First-principles data

Pd3Se4 in Fd-3m, No. 227 by PET-OMat-S (machine-learned potential) => unit cell volume 1198 Å³, number of atoms in the cell 56, volume per atom 21.39 Å³
YPt4Ga in P6/mmm, No. 191 by r2SCAN => volume of the unit cell 214.3 Å³, number of atoms in the cell 12
Mg4AsCl5 in P-62m by LDA => unit cell volume (10 atoms) 238.4 Å³
In2PSb in Cm, No. 8 by HSE06 => volume of the unit cell 480.3 Å³, number of formula units Z 4
fcc Pt by rSCAN => unit-cell volume 61.42 Å³, number of atoms in the cell 4
Ba2O in P4/nmm, No. 129 by PBEsol => volume of the conventional unit cell (6 atoms) 236.5 Å³
CdHg5Te6 in P31m, No. 157 by PBEsol => unit cell volume 414.9 Å³, number of formula units Z 1, volume per atom 34.57 Å³
GaGeS in R-3m, No. 166 by r2SCAN+D4 => cell volume (hexagonal axes) 399.2 Å³, number of formula units Z 6
Co2ZrGe2 in Fmmm, No. 69 by SOGGA => unit cell volume 281.2 Å³, number of formula units Z 4
HfSnO4 in Cmmm by PBEsol => conventional cell volume (Z = 2) 147.8 Å³
WCrNi in Imma by PET-OMat-S (machine-learned potential) => cell volume 151.6 Å³, number of formula units Z 4
TmRu3Si2 in P6/mmm, No. 191 by r2SCAN => cell volume V (6 atoms) 94.56 Å³
Cu2HfP2 in P-3m1, No. 164 by r2SCAN+rVV10 => cell volume V 75.41 Å³, number of formula units Z 1
YFeCo in P4/nmm, No. 129 by PBE => volume of the conventional unit cell (Z = 2) 105.7 Å³
FeCoO2 in P-3m1, No. 164 by PET-OMat-S (machine-learned potential) => unit cell volume (Z = 3) 122.7 Å³, volume per atom 10.23 Å³
rock-salt HfN in Fm-3m by revPBE => unit-cell volume 94.73 Å³, number of formula units Z 4